DFT results

| Crystal | System | Theory | Least direct gap by G0W0 from r2SCAN [eV] | Excess of the least direct gap over the band gap by G0W0 from r2SCAN [eV] |
|---|---|---|---|---|
| half-Heusler PtScSb | start: r²SCAN | G0W0 from r2SCAN | 1.02 | 0.23 |